First-principles data

| Crystal | Method | Remark | Result |
|---|---|---|---|
| potassium magnesium fluoride (100) [Pm3̄m]/zinc sulfide (100) [F4̄3m] stack, lattice match 2 | r²SCAN+rVV10 with HSE06 band edges | - | valence-band offset (KMgF₃ minus ZnS) -3.30 eV; conduction-band offset (KMgF₃ minus ZnS) 3.09 eV |
| aluminum phosphide (111)A [F4̄3m]/gallium arsenide (111)B [F4̄3m] stack, lattice match 3 | r²SCAN+rVV10 with HSE06 band edges | not checked against measurements | valence-band offset (AlP minus GaAs) -1.34 eV |
| SiGe(110) [F4̄3m]/copper gallium diselenide (110) [I4̄2d] stack | r²SCAN+rVV10 with HSE06 band edges | not checked against measurements | valence-band offset (SiGe minus CuGaSe₂) 0.71 eV |
| magnesium iodide (0001) [P3̄m1]/tellurium(101̄0) [P3₁21] stack | r²SCAN+rVV10 with HSE06 band edges | - | valence-band offset (MgI₂ minus Te) -2.03 eV; conduction-band offset (MgI₂ minus Te) 1.69 eV |